First-principles data

Calculations on Ca3ScAu4 in P4/mmm (under biaxial strain of -1.5% in the (001) plane) with r²SCAN yield an electronic density of states near the Fermi level (within about 0.2 eV) of 0.672 states/eV per atom and a mean biaxial stress (tension positive) of -1.473 GPa.
Calculations on MgCo5Ga4 in P4/mmm with r²SCAN yield an electronic density of states near the Fermi level (within about 0.2 eV) of 0.336 states/eV per atom.
With optB88-vdW, we obtain for HfZrC2 in P4/mmm an electronic density of states near the Fermi level (within about 0.2 eV) of 0.134 states/eV per atom.
Calculations on MoPd3Si2 in P4/mmm with DFT-LDA yield an electronic density of states near the Fermi level (within about 0.2 eV) of 0.629 states/eV per atom.
Calculations on CuAl4 in R-3m with HISS yield an electronic density of states near the Fermi level (within about 0.2 eV) of 0.317 states/eV per atom.
Calculations on MoCuPt in I4mm with r²SCAN yield an electronic density of states near the Fermi level (within about 0.2 eV) of 0.466 states/eV per atom, an average Fermi velocity of 5.207 10⁵ m/s, a direction-averaged Drude plasma frequency of 5.253 eV, a bare in-plane plasma frequency ωp,ab of 5.735 eV, an orientation-averaged ρλ product of 10.80 10⁻¹⁶ Ω m² and a ρ0λ within the basal plane of 9.317 10⁻¹⁶ Ω m².
With LDA (VWN), we obtain for the W2Mo(001) surface in Cmcm (d_slab = 4.5 Å) (remark: doubtful) an electronic density of states near the Fermi level (within about 0.2 eV) of 0.957 states/eV per atom.
With DFT-LDA, we obtain for Cu3In in I4/mmm an electronic density of states near the Fermi level (within about 0.2 eV) of 0.274 states/eV per atom and an average Fermi velocity of 12.44 10⁵ m/s.
With HSE, we obtain for TaMoPt4 in Pmmm an electronic density of states near the Fermi level (within about 0.2 eV) of 0.411 states/eV per atom, a shear modulus (VRH average) of 141.5 GPa, an E_Hill of 366.0 GPa, a Poisson's ratio (Voigt–Reuss–Hill average) of 0.293, a vL (polycrystal) of 5.026 km/s and a transverse wave speed cT in a polycrystalline solid of 2.719 km/s.
With GGA-PBEsol, we obtain for TiNi4Cu3 in I4/mmm an electronic density of states near the Fermi level (within about 0.2 eV) of 0.644 states/eV per atom, a shear modulus (VRH average) of 73.26 GPa, an E_Hill of 195.4 GPa, a C11 of 259.1 GPa, a C12 of 154.8 GPa and a C13 of 174.9 GPa.
Calculations on the RuRh2Ga3(110) surface in P4/mmm (d_slab = 8.5 Å) with HSE yield an electronic density of states near the Fermi level (within about 0.2 eV) of 0.323 states/eV per atom.
Calculations on Hf2Au3 in P4/nmm (on the lattice of Ti2Au3) with HSE yield an electronic density of states near the Fermi level (within about 0.2 eV) of 0.227 states/eV per atom.
Calculations on Co2Pt4AuCu in P4mm (-3% biaxial strain in the (110) plane) with HSE yield an electronic density of states near the Fermi level (within about 0.2 eV) of 0.321 states/eV per atom, a spin polarisation in the vicinity of the Fermi level of -20.75 % and a largest local magnetic moment (spin contribution) of 2.391 μ_B.
Calculations on Mg4LaCd in P4/mmm with SCAN yield an electronic density of states near the Fermi level (within about 0.2 eV) of 0.466 states/eV per atom.
With BLYP, we obtain for Ga4In in C2/m (remark: doubtful: it relaxed to a cell whose proportions differ from the given one's by over 8%) an electronic density of states near the Fermi level (within about 0.2 eV) of 0.398 states/eV per atom.
Calculations on beta-WB in Cmcm with HSE03 yield an electronic density of states near the Fermi level (within about 0.2 eV) of 0.335 states/eV per atom and an average Fermi velocity of 7.685 10⁵ m/s.
With DFT-LDA, we obtain for Ti4MoWNi2 in P4/mmm an electronic density of states near the Fermi level (within about 0.2 eV) of 0.959 states/eV per atom.
Calculations on Hf2ZrAgN in P4/mmm with r2SCAN-L yield an electronic density of states near the Fermi level (within about 0.2 eV) of 0.475 states/eV per atom.
With r²SCAN, we obtain for TiNi7 in P-6m2 (at the lattice parameters of VNi7) (remark: doubtful) an electronic density of states near the Fermi level (within about 0.2 eV) of 1.307 states/eV per atom, a spin polarisation in the vicinity of the Fermi level of -70.67 %, a shear modulus (VRH average) of 81.49 GPa, an E_Hill of 220.0 GPa, a C11 of 358.5 GPa and a C12 of 196.9 GPa.
With HISS, we obtain for MoPdGe in P-62m an electronic density of states near the Fermi level (within about 0.2 eV) of 0.378 states/eV per atom.
With r2SCAN+rVV10, we obtain for W2CoIrSi2 in R-3m (at the lattice parameters of W2CoNiSi2) an electronic density of states near the Fermi level (within about 0.2 eV) of 0.507 states/eV per atom.
Calculations on Ni2PdCuIn2 in P-6m2 with r2SCAN+rVV10 yield an electronic density of states near the Fermi level (within about 0.2 eV) of 0.462 states/eV per atom.
With r²SCAN, we obtain for Lu3HfPd4 in Cm an electronic density of states near the Fermi level (within about 0.2 eV) of 0.535 states/eV per atom.
Calculations on Zn3CoN in P4/mmm with LAK yield an electronic density of states near the Fermi level (within about 0.2 eV) of 0.273 states/eV per atom, a spin polarisation in the vicinity of the Fermi level of -18.53 % and a largest local magnetic moment (spin contribution) of 1.137 μ_B.